formula & space group & theory & remark & bulk over shear modulus & longitudinal sound speed [km/s] & transverse sound speed [km/s] & mean sound speed [km/s] & Debye temperature [K] & minimum lattice thermal conductivity [W/(m K)] \\
\hline
LuPdGa & Pnma, orthorhombic & r²SCAN & metallic, and in good metals electrons carry most of the heat & 3.53 & 3.85 & 1.75 & 1.97 & 221 & 0.58 \\
Ba$_{2}$Zn$_{3}$In$_{5}$ & Ibam, orthorhombic & r²SCAN & metallic, and in good metals electrons carry most of the heat & 1.65 & 3.54 & 2.05 & 2.27 & 227 & 0.48 \\